First-principles data

Compound & Method & Calculated smallest vertical gap minus band gap with the Lebeda–Aschebrock–Kümmel (LAK) functional [eV] \\
\hline
trigonal GST-225 & LAK & 0.00 \\